First-principles data

formula	space group	theory	result
Zr5CSb3	P63/mcm, #193	r²SCAN	mean atoms-in-molecules (AIM) basin volume for Zr 15.4 Å3; mean atoms-in-molecules (AIM) basin volume for C 14.2 Å3; mean atoms-in-molecules (AIM) basin volume for Sb 29.4 Å3
MnPS3	P-31m, #162	r²SCAN+rVV10	mean atoms-in-molecules (AIM) basin volume for Mn 11.6 Å3; mean atoms-in-molecules (AIM) basin volume for P 10.8 Å3; mean atoms-in-molecules (AIM) basin volume for S 26.6 Å3
Pt7Ga	Fm-3m	r²SCAN	mean atoms-in-molecules (AIM) basin volume for Pt 15.8 Å3; mean atoms-in-molecules (AIM) basin volume for Ga 10.5 Å3
Sr2YGaS5 (strontium yttrium gallium sulfide)	Cmc21, #36	r²SCAN	mean atoms-in-molecules (AIM) basin volume for Sr 18.8 Å3; mean atoms-in-molecules (AIM) basin volume for Y 14.3 Å3; mean atoms-in-molecules (AIM) basin volume for Ga 12.5 Å3; mean atoms-in-molecules (AIM) basin volume for S 30.4 Å3
C9H9NO4	P-1	r²SCAN+rVV10	mean atoms-in-molecules (AIM) basin volume for C 9.1 Å3; mean atoms-in-molecules (AIM) basin volume for H 5.8 Å3; mean atoms-in-molecules (AIM) basin volume for O 16.0 Å3; mean atoms-in-molecules (AIM) basin volume for N 6.8 Å3
Ba-La-In compound BaLa5In3	P-62m, #189	r²SCAN	mean atoms-in-molecules (AIM) basin volume for Ba 30.1 Å3; mean atoms-in-molecules (AIM) basin volume for La 29.5 Å3; mean atoms-in-molecules (AIM) basin volume for In 43.6 Å3
LaScRuGe2 (lanthanum scandium ruthenium germanide)	I-4m2, #119	r²SCAN	mean atoms-in-molecules (AIM) basin volume for La 22.1 Å3; mean atoms-in-molecules (AIM) basin volume for Sc 11.0 Å3; mean atoms-in-molecules (AIM) basin volume for Ru 23.6 Å3; mean atoms-in-molecules (AIM) basin volume for Ge 22.5 Å3
Tl2NpCl6 (thallium neptunium chloride)	P21/c, #14	r²SCAN+U	mean atoms-in-molecules (AIM) basin volume for Tl 32.3 Å3; mean atoms-in-molecules (AIM) basin volume for Np 18.1 Å3; mean atoms-in-molecules (AIM) basin volume for Cl 33.8 Å3